First-principles data

RbHg2FeF8 in P-1 was studied in r2SCAN+U, where its net magnetic moment μ equals 0.00 μB per atom.